compound  space group  system  method  remark  number of unpaired spins in the +2 charge state (4f electrons not counted)  number of unpaired spins in the +1 charge state (4f electrons not counted)  number of unpaired spins in the 0 charge state (4f electrons not counted)
Cu2Ga2S3Te  C2  Tm-on-Cu substitution  r2SCAN with HSE06 band edges  further charges may be stable  0.00  1  0.00